{"formula": "Ag3Au3Sn10P12", "sg": "R3m, no. 160", "xc": "r²SCAN+rVV10", "ρ_calc [g/cm^3]": 6.47, "decomposition energy ΔEd (compound minus competing phases) [meV atom⁻¹]": 42, "atomisation energy per atom [eV atom⁻¹]": 3.55}
{"formula": "Co5Pt2Ga", "sg": "Amm2, no. 38", "xc": "r2SCAN", "magnetic moment [μB per atom]": 1.22}
{"formula": "RaCrN2", "sg": "Cmce, no. 64", "xc": "r2SCAN", "total DOS at the Fermi energy calculated with SOC [per eV per atom]": 0.16}
{"formula": "Zr3Mn7Fe2", "sg": "R-3m, no. 166", "xc": "r2SCAN", "magnetization [T]": 0.61, "spin polarization at EF [%]": -12}